First-principles data

r²SCAN predicts that SrMgNI (P6̄m2) has a cell volume V of 175.8 Å³ and a number of atoms in the cell of 8.

HSE06 gives Rb6TaNbSe8 (F-43m) a unit cell volume (64 atoms) of 4739 Å³ and a volume per atom of 74.05 Å³.

r2SCAN+rVV10 gives K₄BeP₂ (I4/mmm) a cell volume V (Z = 2) of 506.5 Å³ and a volume per atom of 36.18 Å³.

PET-OMat-S (machine-learned potential) predicts that Pb₃Hg₂SSe₄ (R3m) has a volume of the conventional unit cell (hexagonal axes) of 819.8 Å³ and a number of formula units Z of 3.

PBEsol gives SrMoWS6 (C2) a cell volume of 412.7 Å³ and a number of atoms in the cell of 18.

r²SCAN predicts that RbCuCoSe3 (P21/m) has a unit cell volume (Z = 2) of 273.1 Å³ and a volume per atom of 22.76 Å³.

EAM (force field) predicts that MoPd₅ (P6̄2m) has a unit-cell volume of 92.12 Å³, a number of formula units Z of 1 and a volume per atom of 15.35 Å³.

PET-MAD-S 1.6 (machine-learned potential) gives Li₃Au₃H₄F₂ (Cm) a unit-cell volume (24 atoms) of 272.6 Å³.

r²SCAN gives beta-Zr a unit-cell volume of 45.84 Å³ and a number of atoms in the cell of 2.

r²SCAN gives NaInHfF6 (P312) a volume of the conventional unit cell of 162.4 Å³, a number of formula units Z of 1 and a volume per atom of 18.05 Å³.

optPBE-vdW predicts that Ti₂AuC (R3m) has a unit cell volume (hexagonal axes, 12 atoms) of 170.1 Å³.

r²SCAN predicts that FeCoNi3 (Cmcm) has a conventional cell volume (Z = 4) of 216.4 Å³.

MACE-MPA-0 (machine-learned potential) predicts that HfSi₃C₄ (R3m) has a volume of the conventional unit cell (hexagonal axes, 24 atoms) of 287.6 Å³.

r2SCAN+rVV10 gives Ba₂CaF₆ (P3̄) a unit cell volume of 145.0 Å³ and a number of atoms in the cell of 9.

r2SCAN+rVV10 predicts that Ti₂RuNi₂Si₅ (P4mm) has a unit-cell volume of 126.1 Å³, a number of atoms in the cell of 10 and a volume per atom of 12.61 Å³.

PBEsol predicts that Y₂S₃ (P3̄m1) has a cell volume V of 112.8 Å³ and a number of formula units Z of 1.